{"formula": "Sr2BN2Cl", "sg": "Pnma", "xc": "r2SCAN", "rms displacement along one axis at 0 K (Sr) [Å]": 0.044, "rms displacement along one axis at 0 K (B) [Å]": 0.061, "rms displacement along one axis at 0 K (N) [Å]": 0.064, "rms displacement along one axis at 0 K (Cl) [Å]": 0.059}
{"formula": "Al7ScN8", "sg": "Cm", "case": "N interstitial, defect formation energy minimized over growth conditions", "xc": "r²SCAN with HSE06 band edges", "formation energy with Fermi level in mid gap [eV]": 4.75}
{"formula": "BiGdO3", "sg": "Cm", "xc": "r2SCAN", "bulk modulus [GPa]": 61}
{"formula": "YIr2Al2", "sg": "I4/mmm", "xc": "r2SCAN", "electrons per atom (filled shells, Y 4d)": 1.9, "band centre from the Fermi level (filled shells, Y 4d) [eV]": -3.05, "electrons per atom (filled shells, Ir 5d)": 8.2, "band centre from the Fermi level (filled shells, Ir 5d) [eV]": -2.88, "electrons per atom (filled shells, Al 3p)": 2.1, "band centre from the Fermi level (filled shells, Al 3p) [eV]": -4.02}
{"formula": "cubic yttrium oxyfluoride", "sg": "F-43m", "xc": "r2SCAN", "remark": "signs depend on the cell's orientation", "electrons' part of the Pockels coefficient (r41) [pm/V]": -2.08}
{"formula": "Ni6FeGe", "sg": "P4/mmm", "xc": "r2SCAN", "site moments (Fe) [μB]": 3.23}
{"formula": "ScBi2Na3O6", "sg": "C2/m", "xc": "HSE06", "computed band gap [eV]": 2.7}
{"formula": "GaIn3N4", "sg": "Cm", "case": "O replacing N, site 2a: 0.43 0 0.1", "xc": "HSE06", "remark": "further charges may be stable", "transition level above valence band (+1/0) [eV]": 1.02, "transition level below conduction band (+1/0) [eV]": 0.00}
{"formula": "MgYSi", "sg": "P-62m", "xc": "r2SCAN", "energy of formation [eV/atom]": -0.6}
{"formula": "barium gallate", "sg": "Ama2", "xc": "r2SCAN", "energy of formation [eV/atom]": -2.4}
{"formula": "GaNi5Se2", "sg": "I4/mmm", "case": "freestanding sheet, 1L", "xc": "rVV10", "density of states within about 0.2 eV of the Fermi level [states/eV per atom]": 0.524}
{"formula": "AlRu3Sc2", "sg": "Cmmm", "xc": "PET-OMat-S (machine-learned potential)", "volume [Å³/atom]": 16}
{"formula": "Li6KSbO6", "sg": "R-3m", "xc": "r2SCAN", "quadrupole coupling size (Li) [MHz]": 0.208, "highest NQR line (Li) [MHz]": 0.105, "field gradient Vzz (Sb) [×10²¹ V/m²]": 3.10, "field gradient's asymmetry (Sb)": 0.00, "quadrupole coupling size (Sb) [MHz]": 40.7, "highest NQR line (Sb) [MHz]": 12.2}
{"formula": "Au15Pd", "sg": "P-6m2", "xc": "r2SCAN", "mean on site force constant (Pd) [N/m]": 90, "mean on site force constant (Au) [N/m]": 95}
{"formula": "RbBaIn2P3O12", "sg": "P213", "xc": "HSE06", "volume [Å³/atom]": 14}
{"formula": "TiHfN2O", "sg": "I4mm", "xc": "MACE-MPA-0 (machine-learned potential)", "lowest optical phonon at the zone centre (negative if imaginary) [cm⁻¹]": 153.8}